DFT results

Crystal & Symmetry & Theory & Enthalpy of formation [eV/atom] \\
\hline
Ca2 H8 Pd1 Pt1 & No. 12 & HSE06 & -0.5 \\
Ge2 La4 S1 Se1 & No. 10 & r2SCAN+rVV10 & -1.7 \\